Simulation summary

We ran MACE-MPA-0 (machine-learned potential) on Pd8Al [I4/mmm] and found that its volume of the conventional unit cell (18 atoms) is 273.6 Å³.
When MgPb4Te4Se [C2/m, No. 12] is calculated with HSE06, the volume of the conventional unit cell is 635.2 Å³ and the number of atoms in the cell is 20.